Computed values

Task: estimate the r2SCAN+SOC result for MgLaAgIn in F-43m.
Answer: unit cell volume (16 atoms) 399.0 Å³

Task: estimate the HSEsol result for MgScHf in I4mm.
Answer: cell volume 135.7 Å³ and number of formula units Z 2